* W3VCN [Imm2], (010) biaxial strain, ε = -3%: PBEsol+DMFT Sommerfeld coefficient 5.652 mJ/(mol K²)
* YAg4Zn [C2/m]: r2SCAN meta-GGA E_hull 84 meV per atom, cohesive energy (E_coh) 2.99 eV per atom, Fermi-level density of states 0.37 per eV per atom, unrenormalized Sommerfeld coefficient γ0 5.22 mJ/(mol K²), D_calc 8.50 g/cm3
* Cu2HfP2 [P-3m1]: r2SCAN meta-GGA wavenumber of the lowest-lying optical phonon at the Brillouin zone centre (negative if imaginary) 109.8 1/cm, direction-averaged CLTE at room temperature 11.96 ×10⁻⁶ K⁻¹, Grüneisen γ(300 K) 2.042, Cp (300 K) 116.15 J/(mol K), entropy at 298.15 K 156.25 J/(mol K)
* Cs2AgF5 [P4/mmm]: r2SCAN meta-GGA E_hull 14 meV per atom, cohesive energy (E_coh) 3.25 eV per atom, Fermi-level density of states 0.60 per eV per atom, unrenormalized Sommerfeld coefficient γ0 11.28 mJ/(mol K²), D_calc 4.34 g/cm3